Simulation summary

crystal & theory & remark & result \\
\hline
trigonal BaSb$_2$O$_6$ (11-20)/monoclinic Ga$_2$O$_3$ (100) junction & r2SCAN+rVV10 & - & work of separation (WoS) 1.46 J m⁻²; shortest interatomic distance across the interface 1.89 angstrom; dipole-induced potential shift at the interface 0.0757 eV \\
cubic GaSb (110)/cubic InP (110) junction & r2SCAN+rVV10 & - & interfacial separation energy per unit area 1.55 J m⁻²; shortest interatomic distance across the interface 2.35 angstrom; dipole-induced energy shift at the interface -0.07 eV \\
tetragonal BaSe$_3$ (001)/monoclinic TaON (100) junction & r2SCAN+rVV10 & - & work of separation (WoS) 0.825 J m⁻²; shortest interatomic distance across the interface 2.72 angstrom; dipole-induced potential shift at the interface -0.357 eV \\
I4/mmm In(101) on Fm-3m VH2(111) & r2SCAN+rVV10 & - & work of separation (WoS) 1.16 J m⁻²; shortest interatomic distance across the interface 2.13 angstrom; contact potential -0.544 eV \\
tetragonal MoSi$_2$ (101)/tetragonal SrAu$_2$O$_4$ (112) junction & r2SCAN+rVV10 & this method failed a lab check: work of separation & work of separation (WoS) 3.59 J m⁻² \\
cubic Ba$_3$SnO (110)/cubic MgAl$_2$O$_4$ (110) junction & r2SCAN+rVV10 & this method failed a lab check: work of separation & work of separation (WoS) 1.20 J m⁻² \\
I4/mmm Ba2ZrO4(001) on Pm-3m BaZrO3(100) & r2SCAN+rVV10 & - & work of separation (WoS) 2.78 J m⁻²; shortest interatomic distance across the interface 2.09 angstrom; dipole-induced potential shift at the interface -1.58 eV \\
cubic LaMg (100)/trigonal ThCu$_2$P$_2$ (0001) junction & r2SCAN+rVV10 & this method failed a lab check: work of separation & work of separation (WoS) 2.08 J m⁻² \\
hexagonal WC (10-11)/cubic ScPt (110) junction & r2SCAN+rVV10 & - & work of separation (WoS) 3.29 J m⁻²; shortest interatomic distance across the interface 2.41 angstrom; contact potential 0.52 eV \\
hexagonal CaP (10-10)/cubic SiC$_2$N$_4$ (110) junction & r2SCAN+rVV10 & - & work of separation (WoS) 0.453 J m⁻²; shortest interatomic distance across the interface 2.37 angstrom; dipole-induced potential shift at the interface -1.77 eV \\
Pb(111) on Al-ended Ta2AlC(0001) (211 MAX structure) & r2SCAN+rVV10 & - & interfacial cleavage energy 1.59 J m⁻²; work of adhesion (limited to the metal's work of cohesion) 0.931 J m⁻²; θ$_c$ 0 deg; interface distance d$_{int}$ 2.64 angstrom \\
P-1 HfZrO4(110) [baddeleyite (110)] on R-3 ZnSnF6(11-20) & r2SCAN+rVV10 & - & work of separation (WoS) 2.08 J m⁻²; shortest interatomic distance across the interface 1.96 angstrom; dipole-induced potential shift at the interface -3.01 eV \\
P-3m1 CaZn2As2(0001) on P63/mmc SrCuAs(0001) & r2SCAN+rVV10 & - & work of separation (WoS) 1.09 J m⁻²; shortest interatomic distance across the interface 2.54 angstrom; dipole-induced potential shift at the interface 1.84 eV \\
orthorhombic ZnSb (010)/tetragonal BaCu$_2$O$_2$ (112) junction & r2SCAN+rVV10 & - & work of separation (WoS) 1.41 J m⁻²; shortest interatomic distance across the interface 1.93 angstrom; dipole-induced potential shift at the interface 0.47 eV \\
cubic CsPbF$_3$ (100)/tetragonal SnO$_2$ (100) junction & r2SCAN+rVV10 & - & work of separation (WoS) 0.925 J m⁻²; shortest interatomic distance across the interface 2.07 angstrom; dipole-induced potential shift at the interface -4.41 eV \\
Fm-3m Ba2MgWO6(100) on Cmcm BaZnOS(010) & r2SCAN+rVV10 & - & work of separation (WoS) 0.70 J m⁻²; shortest interatomic distance across the interface 2.53 angstrom; dipole-induced potential shift at the interface -0.09 eV \\